Computed values

Formula	Space group	System	Functional	(1+/0) level relative to the valence band maximum [eV]	(1+/0) level's depth below the conduction band minimum [eV]	(0/1-) level relative to the valence band maximum [eV]	(0/1-) level's depth below the conduction band minimum [eV]
M-type LuTaO4	C2/c	interstitial Ta	DFT-HSE06	4.36	1.36	4.68	1.04